Q: What does DFT-PBEsol give for MgY2Se4 (I-4)?
A: The formation energy from the elements is -1.40 eV/atom.

Task: estimate the SevenNet-0 (machine-learned potential) result for Ba4Au (Pm-3m, No. 221).
Answer: formation energy from the elements -0.28 eV/atom

Task: estimate the r2SCAN+rVV10 result for Th2PCl2 (P-3m1, No. 164).
Answer: formation energy from the elements -2.03 eV/atom

Task: estimate the DFT (r2SCAN) result for InAl3N4 (Cm).
Answer: formation energy from the elements -1.16 eV/atom